Simulation summary

## Ta7Nb12N20 (R-3m)
DFT (r2SCAN) results
V/N: 10.8 Å³/atom

## ScYLa (No. 156)
DFT (r2SCAN) results
formation energy: 0.09 eV atom⁻¹

## Ni₂TmGe₂ (No. 139)
DFT (r2SCAN) results
shear elastic modulus: 52.1 GPa
Young's modulus: 138 GPa
transverse contraction ratio: 0.33
crystallographic density D_x: 9.23 g cm⁻³
bulk modulus: 134 GPa
universal elastic anisotropy index: 0.22

## Sr₃ScB₃O₉ (No. 148), 600 K
DFT (r2SCAN) results
phononic part of the thermal conductivity: 1.3 W/(m K)
k_L (no isotope scattering): 1.3 W/(m K)
lattice thermal conductivity including grain-boundary scattering (100 nm grains): 1.2 W/(m K)
thermal diffusivity α (lattice only): 0.43 mm²/s
volumetric specific heat at constant volume: 2.94 MJ/(m³ K)
heat-capacity-weighted anharmonic linewidth-to-frequency ratio in percent: 5.8